Simulation summary

compound, space group, method, result
tetragonal CaRh2Zn2B, #123, PET-OMat-S (machine-learned potential), volume of the unit cell (6 atoms) 97.32 Å³
CsKBe2V2O8, P-3m1, r2SCAN+rVV10, conventional cell volume 207.2 Å³; number of formula units Z 1; volume per atom 14.80 Å³
monoclinic HfAu4, #15, r2SCAN, unit-cell volume 357.4 Å³; number of atoms in the cell 20
InBS3, C2/c, r2SCAN+rVV10, volume of the conventional unit cell 731.6 Å³; number of atoms in the cell 40